DFT results

Calculations on Ti3Ni7As4 (#12) with r2SCAN yield a cell volume V (28 atoms) of 361.8 Å³.
With PBE, we obtain for LuIn2Ge (#123) a cell volume V (4 atoms) of 90.75 Å³.
Calculations on H2O (#20) with SevenNet-l3i5+D3(BJ) (machine-learned potential) yield a cell volume V (Z = 8) of 202.8 Å³.
With PBEsol, we obtain for TaNb3Co4P4 (#6) a cell volume V of 148.8 Å³ and a number of formula units Z of 1.
With CHGNet 0.3.0 (machine-learned potential), we obtain for Ti4CN3 (#166) a cell volume V (hexagonal axes, 24 atoms) of 233.8 Å³ and a volume per atom of 9.743 Å³.
Calculations on MgZn2P2 (#164) with PET-OMat-S (machine-learned potential) yield a cell volume V of 88.22 Å³ and a number of formula units Z of 1.
With PBEsol, we obtain for Mg2Ta3Be12C10 (P4/mmm) a cell volume V (Z = 1) of 224.1 Å³.
Calculations on MoCu5 (#65) with PBEsol yield a cell volume V (12 atoms) of 145.9 Å³ and a volume per atom of 12.16 Å³.
With r2SCAN, we obtain for LaNiGa5 (#123) a cell volume V of 131.0 Å³ and a number of formula units Z of 1.
With LDA, we obtain for CuIn5 (#123) a cell volume V (Z = 1) of 132.0 Å³ and a volume per atom of 22.00 Å³.
With PET-MAD-S 1.6 (machine-learned potential), we obtain for CsRbSeF6 (P3m1) a cell volume V of 158.2 Å³ and a number of atoms in the cell of 9.
With MACE-MPA-0 (machine-learned potential), we obtain for tetragonal NaNbO3 (P4/mbm) a cell volume V (10 atoms) of 124.7 Å³ and a volume per atom of 12.47 Å³.
With PBEsol, we obtain for Cu6Hg3As4S12 (#146) a cell volume V (hexagonal axes, 75 atoms) of 1488 Å³.
Calculations on Mg2InAsN4 (#31) with HSE06 yield a cell volume V (Z = 2) of 203.2 Å³ and a volume per atom of 12.70 Å³.
Calculations on KYMgGe2Se6 (P312) with r²SCAN+rVV10 yield a cell volume V (11 atoms) of 334.1 Å³.
Calculations on BaMnO2 (#14) with r²SCAN+U yield a cell volume V of 534.1 Å³, a number of atoms in the cell of 32 and a volume per atom of 16.69 Å³.
With Stillinger-Weber (force field), we obtain for hawleyite (CdS) a cell volume V (8 atoms) of 198.7 Å³.
With r²SCAN+rVV10, we obtain for PtPoO4 (P21/c) a cell volume V of 301.9 Å³, a number of atoms in the cell of 24 and a volume per atom of 12.58 Å³.
Calculations on Cr2B (C2/m) with r2SCAN yield a cell volume V of 112.0 Å³ and a number of formula units Z of 4.
Calculations on Sc6RhTe2 (#189) with r2SCAN yield a cell volume V of 198.4 Å³, a number of atoms in the cell of 9 and a volume per atom of 22.04 Å³.
Calculations on Hf2TiS5Se (#8) with r²SCAN+D3(BJ) yield a cell volume V of 392.5 Å³ and a number of formula units Z of 2.
With r²SCAN+rVV10, we obtain for HgAu2Se2 (C2/m) a cell volume V (10 atoms) of 258.7 Å³.
Calculations on Sn2Hg6Se6TeS (Imm2) with PBEsol yield a cell volume V (32 atoms) of 760.1 Å³.
Calculations on Al3N2Sb (P3m1) with PBEsol+D3(BJ) yield a cell volume V of 174.3 Å³ and a number of atoms in the cell of 12.
With PET-OMAD-S+D3(BJ) (machine-learned potential), we obtain for chalcopyrite MgSiAs2 a cell volume V of 361.2 Å³, a number of formula units Z of 4 and a volume per atom of 22.58 Å³.
Calculations on cubic BSb with LDA yield a cell volume V of 139.6 Å³ and a number of atoms in the cell of 8.
With r²SCAN+rVV10, we obtain for BaNiHfSe3 (#63) a cell volume V of 542.6 Å³, a number of atoms in the cell of 24 and a volume per atom of 22.61 Å³.
Calculations on ZnAg (#164) with PBEsol yield a cell volume V (Z = 2) of 61.45 Å³.
Calculations on Be2AlF7 (#148) with r2SCAN yield a cell volume V (hexagonal axes, 30 atoms) of 375.6 Å³.
With r²SCAN+rVV10, we obtain for LaPdSb (#194) a cell volume V (Z = 2) of 151.1 Å³.
With PBE, we obtain for cubic Bi2Sn2O7 a cell volume V of 1244 Å³ and a number of formula units Z of 8.
With r²SCAN+rVV10, we obtain for Ca2MnSb2 (#36) a cell volume V (Z = 4) of 573.2 Å³.